DFT results

Calculations on the magnesium gallium fluoride MgGa₂F₆ [#15] with r²SCAN yield an electron band mass of 0.77 mₑ.
With r2SCAN+D3(BJ), we obtain for C₆H₃F₃ [#15] (at 1 GPa) an electron band mass of 2.70 mₑ.
With r2SCAN+U, we obtain for szomolnokite (FeSO₄·H₂O) an electron band mass of 42.00 mₑ.
Calculations on NaFe3V3O12 [P1] with r2SCAN+U yield an electron band mass of 16.00 mₑ.
Calculations on Hg₂Mg₂Se₃Te [#115] with WC yield an electron band mass of 0.06 mₑ.
Calculations on LaMg3As3 [R-3] with r2SCAN+rVV10 yield an electron band mass of 0.58 mₑ.
Calculations on MgSb₂O₆ [#12] with GGA-PBEsol yield an electron band mass of 0.27 mₑ.
Calculations on the magnesium cadmium zinc sulfide MgCdZn₂S₄ [#160] (+1.5% biaxial strain in the (0001) plane) with r²SCAN yield an electron band mass of 0.20 mₑ.
Calculations on LuF3 [P63/mmc] with r²SCAN yield an electron band mass of 0.45 mₑ.
With r2SCAN+U+rVV10, we obtain for the thallium manganese chloride Tl₆MnCl₈ [#225] an electron band mass of 0.34 mₑ.
Calculations on the rubidium beryllium chloride Rb₂BeCl₄ [#11] with r2SCAN+rVV10 yield an electron band mass of 0.43 mₑ.
Calculations on the rubidium manganese chloride RbMn₂Cl₅ [#63] with r2SCAN+U+rVV10 yield an electron band mass of 7.70 mₑ.
With r2SCAN+rVV10, we obtain for YSb₃Se₆ [#11] an electron band mass of 0.40 mₑ.
With r²SCAN, we obtain for the cesium rubidium fluoride Cs₅RbF₆ [#12] an electron band mass of 0.44 mₑ.
Calculations on Ba3HfSn2O9 [P-3m1] with r²SCAN yield an electron band mass of 0.33 mₑ.
Calculations on AuCuHgSnS₄ [#82] with HISS+SOC yield an electron band mass of 0.12 mₑ.
Calculations on Ba₂In(OH)₇ [#15] with r²SCAN yield an electron band mass of 0.44 mₑ.
Calculations on ZnAl₂O₄ spinel [#227] (+1% uniaxial strain along [110], other dimensions held) with HSE yield an electron band mass of 0.36 mₑ.
Calculations on C6H18F4GeP2 [P21/c] with r2SCAN+rVV10 yield an electron band mass of 2.00 mₑ.
With GGA-PBEsol, we obtain for Ga4CO4 [Cmc21] an electron band mass of 0.27 mₑ.
With r2SCAN+rVV10, we obtain for the sodium lead plutonium selenide Na₂Pb₃PuSe₆ [#12] an electron band mass of 6.10 mₑ.
Calculations on C₄H₅ClN₂O₄ [#14] (at 1.5 GPa) with HSE06+D3 (remark: doubtful: the result may have an error that comes from the set-up or the analysis) yield an electron band mass of 3.87 mₑ.
Calculations on SrGa₂Ge₂O₈ [#147] with AK13 yield an electron band mass of 0.59 mₑ.
With r²SCAN, we obtain for Si8P7N [Cm] an electron band mass of 0.66 mₑ.
Calculations on TiTcPtAl intermetallic [#216] with r²SCAN yield an electron band mass of 0.45 mₑ.
With optB88-vdW, we obtain for BiSb₃P₄S₄ [#1] (remark: doubtful) an electron band mass of 0.33 mₑ.
With GGA-PBEsol, we obtain for the cesium magnesium rhodium chloride CsMgRhCl₆ [#149] (remark: doubtful) an electron band mass of 4.06 mₑ.
Calculations on PbZn₇S₇Se [#156] with GGA-PBEsol yield an electron band mass of 0.93 mₑ.
With r2SCAN+D4, we obtain for C₈H₁₈As₂O₄ [#12] (at 1 GPa) an electron band mass of 3.32 mₑ.
With r²SCAN, we obtain for K₃Tm(PO₄)₂ [#11] an electron band mass of 0.54 mₑ.
With r2SCAN+U, we obtain for brannerite-type MnV2O6 [C2/m] an electron band mass of 2.20 mₑ.
Calculations on the lithium uranium chloride Li₂UCl₅ [#59] with r2SCAN+U yield an electron band mass of 3.40 mₑ.